Compound	Symmetry	Theory	Remark	Magnetization M [μB per atom]
AcAlN₂	P2₁/c	r2SCAN	-	0.00
Ca₂PrMg₄Ge₄	Immm	r2SCAN	4f moments left out	0.00
LaLu₂O₄Cl	Cmcm	PBE	-	0.00
Pt2H	Cmm2	r2SCAN+rVV10	-	0.00
Ag₂BeCl₆	C2	r2SCAN+rVV10	-	0.00
ZrPoTe₂Cl₆	P2	HSE06+D3	-	0.00
RbNbS₂	P6₃/mmc	r2SCAN	-	0.00
Hf3Hg2B4	P-6m2	r2SCAN+rVV10	-	0.00